Calculated properties

Na2PtO2 [Immm, orthorhombic] | r2SCAN meta-GGA | cell volume: 135.2 Å³ | number of atoms in the cell: 10
Sb4S3Te3 [C2/m, monoclinic] | PBE+D3(BJ) | cell volume: 564.5 Å³ | number of atoms in the cell: 20
HfTa2W3 [P-3m1, trigonal] | PET-OMat-S (machine-learned potential) | cell volume: 104.9 Å³ | number of formula units Z: 1
LaPtIn4Ga2 [P4/mmm, tetragonal] | r2SCAN meta-GGA | cell volume: 183.0 Å³ | number of atoms in the cell: 8
Ba2CuZn6Al [R-3m, rhombohedral] | r2SCAN meta-GGA | cell volume (hexagonal axes, 30 atoms): 651.3 Å³ | volume per atom: 21.71 Å³
Cu2La2Sb2N [I4/mmm] | mBEEF | cell volume: 315.0 Å³ | number of formula units Z: 2
Zr2CN [Pmmn, orthorhombic] | DFT (PBEsol) | cell volume: 98.22 Å³ | number of formula units Z: 2
MgCrRhO4 [Imma, orthorhombic] | r2SCAN+U | cell volume: 300.7 Å³ | number of atoms in the cell: 28
NaCu6O8 [Fm-3m, cubic] | r2SCAN meta-GGA | cell volume (Z = 4): 735.6 Å³
Fe3Ni2Pd3 [Pmmm, orthorhombic] | r2SCAN meta-GGA | cell volume (Z = 1): 103.0 Å³ | volume per atom: 12.88 Å³
VCr7 [I4/mmm, tetragonal] | PET-OMat-S (machine-learned potential) | cell volume (Z = 2): 187.6 Å³ | volume per atom: 11.73 Å³
Hf3TiO8 [I-42m, tetragonal] | SevenNet-l3i5+D3(BJ) (machine-learned potential) | cell volume: 260.3 Å³ | number of formula units Z: 2
PdAu [Pm-3m, cubic] | PET-MAD-S 1.6 (machine-learned potential) | cell volume: 32.93 Å³ | number of formula units Z: 1
rock-salt lead monotelluride | DFT (PBE) | cell volume (Z = 4): 282.7 Å³ | volume per atom: 35.33 Å³
Ti2Cu [I4/mcm, tetragonal] | DFT (PBE) | cell volume: 187.6 Å³ | number of formula units Z: 4
B1 cadmium monoxide | vdW-DF3-opt2 | cell volume (Z = 4): 106.3 Å³